r2SCAN meta-GGA run on TaTe4 in P4/mcc finished: unit cell volume (10 atoms) = 303.9 Å³
HSE06 hybrid DFT run on RbCdInI4Br2 in No. 5 finished: unit cell volume = 779.3 Å³, number of formula units Z = 2
r2SCAN+rVV10 run on RbLi2SbS4 in No. 121 finished: unit cell volume = 392.8 Å³, number of formula units Z = 2
r2SCAN meta-GGA run on Y2TeS in No. 160 finished: unit cell volume (hexagonal axes) = 300.1 Å³, number of formula units Z = 3
r2SCAN+rVV10 run on Os2OF8 in C2/m finished: unit cell volume = 319.4 Å³, number of formula units Z = 2
r2SCAN meta-GGA run on La6Mg23N in No. 225 finished: unit cell volume (120 atoms) = 3042 Å³
vdW-DF-cx run on Mg2HgZnTe4 in Cm finished: unit cell volume = 531.8 Å³, number of atoms in the cell = 16
optB88-vdW run on Nb5Cr in Cmmm finished: unit cell volume (Z = 2) = 204.4 Å³
HSE06 hybrid DFT run on La4N2O3 in No. 12 finished: unit cell volume (18 atoms) = 345.6 Å³
r2SCAN meta-GGA run on SrFeO2 in No. 63 finished: unit cell volume = 239.3 Å³, number of atoms in the cell = 16
r2SCAN meta-GGA run on BaInSn2 in P4/mmm finished: unit cell volume = 123.2 Å³, number of formula units Z = 1
PET-OMAD-S (machine-learned potential) run on Be2Zn2STe3 in Cm finished: unit cell volume = 362.2 Å³, number of atoms in the cell = 16
DFT (PBEsol) run on CdZnAsBr in R3m finished: unit cell volume (hexagonal axes) = 338.5 Å³, number of formula units Z = 3
r2SCAN+rVV10 run on BaZnGeF in No. 129 finished: unit cell volume = 170.2 Å³, number of formula units Z = 2
r2SCAN meta-GGA run on LiBeN in No. 14 finished: unit cell volume (Z = 4) = 94.92 Å³
WC run on Zn3Al5 in R-3m finished: unit cell volume (hexagonal axes) = 374.7 Å³, number of formula units Z = 3
r2SCAN meta-GGA run on La4CoC3 in Pm-3m finished: unit cell volume = 165.0 Å³, number of formula units Z = 1
DFT (PBEsol) run on Co2RuNi in No. 65 finished: unit cell volume = 89.40 Å³, number of atoms in the cell = 8
rMS-RPBEl run on GaCdBi2 in No. 225 finished: unit cell volume = 419.3 Å³, number of atoms in the cell = 16
DFT (PBEsol) run on Rb3YCl6 in No. 148 finished: unit cell volume (hexagonal axes) = 1039 Å³, number of formula units Z = 3
EAM (force field) run on PtNiAl4 in No. 97 finished: unit cell volume (12 atoms) = 192.9 Å³
PBEsol+D3(BJ) run on GaAl2As2Sb in No. 44 finished: unit cell volume = 293.9 Å³, number of atoms in the cell = 12, volume per atom = 24.49 Å³
SevenNet-l3i5 (machine-learned potential) run on ZrMnAu4 in No. 12 finished: unit cell volume (Z = 2) = 220.9 Å³
TM run on La2PdRh in No. 6 finished: unit cell volume (4 atoms) = 96.06 Å³